Calculated properties

- alpha-quartz SiO2 in P3221, Ga on Si's site next to interstitial Li: r²SCAN (remark: Ga_Si–Li_i can rearrange into a lower defect) E(0/+1) - E_VBM -0.11 eV
- SrVO₂(SeO₃)F in Pbca, no. 61, sulfur-on-fluorine substitution: HSE06 (remark: further charges may be stable) E(+2/+3) - E_VBM 1.32 eV, E_CBM - E(+2/+3) 3.17 eV, E(+1/+2) - E_VBM 2.45 eV, E_CBM - E(+1/+2) 2.03 eV, E(-1/+1) - E_VBM 2.51 eV, E_CBM - E(-1/+1) 1.97 eV